Simulation summary

PBEsol+DMFT run on Mo2BC2 (Imm2) finished: electronic heat capacity coefficient γ = 6.410 mJ/(mol K²)
PBEsol+DMFT run on tetragonal Zr₂VC₃ (I4/mmm) finished: electronic heat capacity coefficient γ = 6.570 mJ/(mol K²)
PBEsol+DMFT run on hexagonal VGe₂ (P6₂22) finished: electronic heat capacity coefficient γ = 8.226 mJ/(mol K²)
PBEsol+DMFT run on tetragonal Fe₂CrCSn (P4/mmm), +1% (001) biaxial strain finished: electronic heat capacity coefficient γ = 67.75 mJ/(mol K²)
PBEsol+DMFT run on orthorhombic Mo₄SiGe (Pmc2₁) finished: electronic heat capacity coefficient γ = 15.060 mJ/(mol K²)
PBEsol+DMFT run on tetragonal MoPt₄ (I4/m) finished: electronic heat capacity coefficient γ = 10.250 mJ/(mol K²)
PBEsol+DMFT run on trigonal Sn₂VMo₂Te₁₀ (P-3m1) finished: electronic heat capacity coefficient γ = 57.32 mJ/(mol K²)
PBEsol+DMFT run on (010)-oriented orthorhombic TiPtSi₂ surface (Pmn2₁), film thickness 11.1 Å finished: electronic heat capacity coefficient γ = 9.756 mJ/(mol K²)
PBEsol+DMFT run on C54 TiSi₂ finished: electronic heat capacity coefficient γ = 2.868 mJ/(mol K²); vs lab value: Sommerfeld coefficient = 3.36 mJ/(mol K²) (face-centred orthorhombic, single crystal, low-temperature heat capacity)
PBEsol+DMFT run on Sr2NbO4 (I4/mmm), +2% uniaxial strain along [110], other dimensions held finished: electronic heat capacity coefficient γ = 12.992 mJ/(mol K²)
PBEsol+DMFT run on trigonal Sr₃NiBi₂O₉ (P-3m1) finished: electronic heat capacity coefficient γ = 3.12 mJ/(mol K²)
PBEsol+DMFT run on Zr2VAlN2 (Imm2) finished: electronic heat capacity coefficient γ = 14.508 mJ/(mol K²)